Simulation summary

| formula | space group | theory | remark | result |
|---|---|---|---|---|
| hexagonal Sc$_{2}$SbP | No. 194 | SCAN+rVV10 | - | unit cell volume 174.0 Å³; number of formula units Z 2 |
| CuAu-I ordered In$_{0.5}$Ga$_{0.5}$As | - | PBEsol | - | unit cell volume 101.6 Å³; number of atoms in the cell 4 |
| monoclinic Au$_{2}$Cu$_{2}$Pd | No. 12 | EAM (force field) | - | unit cell volume 145.8 Å³; number of atoms in the cell 10 |
| orthorhombic GaSc$_{4}$GeO | No. 63 | r²SCAN | - | unit cell volume 511.8 Å³; number of atoms in the cell 28 |
| tetragonal BiSn$_{2}$ScO$_{6}$ | No. 123 | RPBE | - | unit cell volume (10 atoms) 153.0 Å³ |
| rhombohedral RhLuO$_{3}$ | No. 161 | r²SCAN | - | unit cell volume (hexagonal axes, 30 atoms) 354.6 Å³; volume per atom 11.82 Å³ |
| orthorhombic CeP$_{2}$O$_{7}$ | No. 19 | r2SCAN+U | - | unit cell volume 660.4 Å³; number of atoms in the cell 40 |
| orthorhombic Sn$_{3}$Ni$_{2}$Sc$_{3}$Li$_{3}$ | No. 44 | r²SCAN | - | unit cell volume 374.0 Å³; number of atoms in the cell 22 |
| tetragonal tungsten dioxide | No. 139 | rVV10 | - | unit cell volume (6 atoms) 61.59 Å³; volume per atom 10.26 Å³ |
| GaAl3As3Bi | R3m | GFN1-xTB (tight binding) | - | unit cell volume (hexagonal axes) 617.2 Å³; number of formula units Z 3; volume per atom 25.72 Å³ |
| trigonal ordered Mg$_{0.75}$Zn$_{0.25}$Se | No. 156 | r²SCAN | - | unit cell volume 202.5 Å³; number of atoms in the cell 8 |
| tetragonal bismuth vanadate | No. 125 | r2SCAN+rVV10 | - | unit cell volume 149.6 Å³; number of formula units Z 2 |
| monoclinic NbTaO$_{5}$ | No. 10 | PBE | - | unit cell volume (14 atoms) 248.9 Å³; volume per atom 17.78 Å³ |
| rhombohedral CuCo$_{2}$Si$_{2}$ | No. 160 | PET-OMat-S (machine-learned potential) | - | unit cell volume (hexagonal axes) 168.7 Å³; number of formula units Z 3 |
| hexagonal boron arsenide | No. 194 | GFN1-xTB (tight binding) | doubtful: it relaxed to a cell whose proportions differ from the given one's by over 8% | unit cell volume 46.08 Å³; number of atoms in the cell 4 |
| SrCaCu2O4 | P4/mmm | PBE | - | unit cell volume 103.1 Å³; number of formula units Z 1 |
| monoclinic KCN$_{5}$O$_{2}$ | No. 9 | SevenNet-l3i5 (machine-learned potential) | - | unit cell volume (36 atoms) 538.3 Å³ |
| monoclinic ordered Sn$_{0.5}$Ge$_{0.5}$O$_{2}$ | No. 14 | rigid-ion Morse (force field) | - | unit cell volume 119.9 Å³; number of atoms in the cell 12; volume per atom 9.991 Å³ |
| rhombohedral CdSb$_{2}$PbO$_{6}$ | No. 146 | MACE-MPA-0 (machine-learned potential) | - | unit cell volume (hexagonal axes) 518.8 Å³; number of atoms in the cell 30 |
| tetragonal lithium gadolinium molybdate | No. 82 | r2SCAN+U | - | unit cell volume 298.6 Å³; number of atoms in the cell 24; volume per atom 12.44 Å³ |
| hexagonal Al$_{3}$RuZr$_{2}$ | No. 194 | r²SCAN | - | unit cell volume 205.2 Å³; number of atoms in the cell 12 |
| monoclinic Al$_{37}$Cu$_{2}$Fe$_{12}$ | No. 8 | r²SCAN | - | unit cell volume (Z = 2) 1437 Å³ |
| orthorhombic MgPt$_{3}$ | No. 65 | PBEsol | - | unit cell volume 120.3 Å³; number of formula units Z 2 |
| SrMg2P2 | I4/mmm | HSE06 | - | unit cell volume 225.3 Å³; number of atoms in the cell 10 |
| tetragonal Fe$_{5}$Sb$_{4}$ | No. 87 | PBEsol | - | unit cell volume 307.8 Å³; number of atoms in the cell 18; volume per atom 17.10 Å³ |
| monoclinic NbXeF$_{7}$ | No. 14 | r2SCAN+rVV10 | - | unit cell volume (Z = 4) 614.9 Å³ |
| orthorhombic MoVSi$_{2}$Ge$_{2}$ | No. 39 | HSE06 | - | unit cell volume (24 atoms) 328.8 Å³ |
| trigonal Al$_{2}$Rh$_{6}$Nb$_{3}$Ti | No. 164 | r²SCAN | - | unit cell volume (12 atoms) 180.7 Å³; volume per atom 15.06 Å³ |
| CaMnTe2 | C2/m | SevenNet-l3i5 (machine-learned potential) | - | unit cell volume (Z = 2) 231.8 Å³ |
| rhombohedral Hf$_{3}$Sc$_{5}$N$_{8}$ | No. 166 | r2SCAN+rVV10 | - | unit cell volume (hexagonal axes, 48 atoms) 545.3 Å³ |
| Ta4Ni3 | P6/mmm | r²SCAN | - | unit cell volume 101.9 Å³; number of atoms in the cell 7; volume per atom 14.55 Å³ |
| cubic TiZrSrBaO$_{6}$ | No. 216 | SevenNet-0 (machine-learned potential) | - | unit cell volume 553.4 Å³; number of atoms in the cell 40 |